Ca₂BaP₂ in P3̄m1, no. 164 by r2SCAN+rVV10 → conventional cell volume (Z = 1) 152.7 Å³
MoNiH₆ in R3̄m, no. 166 by PBEsol → unit-cell volume (hexagonal axes) 134.1 Å³, number of atoms in the cell 24
beta-PbO in Pbcm, no. 57 by r2SCAN+rVV10 → unit cell volume 153.7 Å³, number of atoms in the cell 8, volume per atom 19.22 Å³
thortveitite-type Zn₂P₂O₇ by r2SCAN → conventional cell volume (22 atoms) 236.5 Å³, volume per atom 10.75 Å³
TiCsCl₃ in Cmcm, no. 63 by r2SCAN+rVV10 → volume of the unit cell (20 atoms) 541.2 Å³
brownmillerite In₂Sr₂O₅ in Ima2, no. 46 by PBEsol → volume of the conventional unit cell (36 atoms) 553.0 Å³
Ag2S in P212121 by HSE06 → cell volume 222.5 Å³, number of formula units Z 4
α-quartz BeF₂ by SevenNet-0 (machine-learned potential) → cell volume V 108.9 Å³, number of formula units Z 3
Cu₃Si₂ in C2/m, no. 12 by r2SCAN → volume of the unit cell (10 atoms) 123.8 Å³
Zr₂Hf₄CP₅ in Cm, no. 8 by PBE → unit cell volume 413.9 Å³, number of atoms in the cell 24
Al₅N₂AsSb₂ in Cm, no. 8 by r2SCAN → unit cell volume (20 atoms) 372.7 Å³, volume per atom 18.63 Å³
ordered Sc₀.₅Ga₀.₅N in R3̄m, no. 166 by optB88-vdW → unit cell volume (hexagonal axes) 126.7 Å³, number of atoms in the cell 12